Computed values

Calculations on substitutional antimony on the selenium site (site 2 of 8) in trigonal Hf<sub>2</sub>ZrSnSe<sub>8</sub> [P3m1] (1 of 24 replaced) with HSE06+D3(BJ) yield a theoretical energy gap between occupied and unoccupied states of 0.000 eV.
Calculations on hexagonal Ru<sub>2</sub>Rh [P6<sub>3</sub>/mmc] with optB88-vdW yield a DOS within ~0.2 eV of E<sub>F</sub> of 0.996 states/eV per atom.
With DFT-r2SCAN, we obtain for monoclinic Ba<sub>3</sub>Cu<sub>2</sub>Ge<sub>4</sub> [C2/m] a bulk modulus B of 50 GPa.
Calculations on substitutional antimony on the tin site in tetragonal Cu<sub>2</sub>MgSnTe<sub>4</sub> [I-42m] with r²SCAN+rVV10 with HSE06 band edges yield a no. of unpaired electrons for defect charge +1 of 0.00, a no. of unpaired electrons for defect charge 0 of 1 and a no. of unpaired electrons for defect charge -1 of 0.00.
With DFT-PBEsol, we obtain for monoclinic AuAsTe<sub>4</sub> [C2/m] (+1.5% strain along the [100] axis, no transverse cell relaxation) a lowest zone-center optical phonon frequency (negative if imaginary) of 39.03 cm⁻¹.
With DFT-HSE06, we obtain for a (0001) film of Co3Zn2Ge2 (about 13 Å thick (on the ordered crystal's own axes), with Hg for the outermost Zn) (remark: doubtful) a work function Φ of 4.2 eV.
With DFT-r2SCAN, we obtain for Fe2Co3Al [Cmmm] a largest site-resolved magnetic moment of 3.02 μB, a μ<sub>0M</sub> of 1.70 T, an abs((N_↑ − N_↓)/(N_↑ + N_↓)) at E<sub>F</sub> of 97 % and a ferromagnetic stabilization energy relative to the lowest competing magnetic order of 178 meV per magnetic atom.
Calculations on monoclinic La<sub>2</sub>Hf<sub>2</sub>O<sub>7</sub> (lanthanum hafnium oxide) [P2<sub>1</sub>] with DFT-r2SCAN yield a wavenumber ν̃ of the most intense IR line of 251 cm⁻¹, an intensity of the strongest infrared line of 847 km/mol, a total intensity of the IR-active modes of 11786 km/mol and a highest polar LO phonon frequency of 782 cm⁻¹.
Calculations on GeC [P3m1] (-3% biaxial strain in the (0001) plane) with GFN1-xTB (tight binding) (remark: doubtful: it relaxed to a cell whose proportions differ from the given one's by over 8%) yield a V/N of 13 Å^3/atom.
With DFT (LDA), we obtain for the (110) facet of tetragonal Fe<sub>3</sub>Al<sub>5</sub> [P4/mmm] (slab thickness = 10.4 Å) (remark: doubtful: it includes the strain energy of another functional's geometry) an E<sub>surf</sub> of 2.3 J/m^2.
With DFT-r2SCAN, we obtain for Zr10Al6O [P-31m] (remark: metallic, and in good metals electrons carry most of the heat) a B/G ratio of 2.19, a P-wave velocity V<sub>P</sub> of 5.60 km s⁻¹, a transverse acoustic velocity of 2.98 km s⁻¹, a mean sound speed of 3.33 km s⁻¹, a T<sub>Debye</sub> of 369 K and a glass limit of κ<sub>lat</sub> of 0.89 W/(m·K).
Calculations on the (10-10) facet of hexagonal Y<sub>5</sub>Ge<sub>3</sub> [P6<sub>3</sub>/mcm] (YGe termination above Y) with DFT-r2SCAN yield a work function Φ of 3.0 eV.
With DFT-r2SCAN, we obtain for monoclinic Na<sub>2</sub>SeO<sub>3</sub> (sodium selenite) [P2<sub>1</sub>/c] a C44 of 23.7 GPa, a C55 of 21.6 GPa, a C66 of 27.0 GPa, a C15 of -6.5 GPa, a C25 of 0.7 GPa and a C35 of -7.8 GPa.
Calculations on orthorhombic SrCa<sub>2</sub>Au<sub>3</sub> [Cmmm] with DFT-r2SCAN yield a DOS at the Fermi level (SOC included) of 0.62 per eV per atom.
With r²SCAN+U, we obtain for orthorhombic GaCrMo<sub>2</sub>O<sub>8</sub> [Cmm2] a largest site-resolved magnetic moment of 2.42 μB, a μ<sub>0M</sub> of 0.46 T and a ferromagnetic stabilization energy relative to the lowest competing magnetic order of 6 meV per magnetic atom.
With DFT-HSE06, we obtain for Zr2Pd2InBi [I-42d] a theoretical E<sub>g</sub>^dir of 0.58 eV, a bandgap calculated with spin–orbit coupling (SOC) of 0.54 eV and a theoretical SOC-corrected minimum direct gap of 0.54 eV.